{"formula": "Ba3FeOsO7", "sg": "I4mm", "xc": "r2SCAN with spin-orbit coupling, self-consistent", "self-consistent anisotropy constant K in r2SCAN [MJ/m³]": 5.96, "self-consistent anisotropy energy per magnetic atom in r2SCAN [meV]": 3.274}
{"formula": "ZnReF6", "sg": "P4/m", "xc": "r2SCAN with spin-orbit coupling, self-consistent", "self-consistent anisotropy constant K in r2SCAN [MJ/m³]": -3.21, "self-consistent anisotropy energy per magnetic atom in r2SCAN [meV]": -2.392}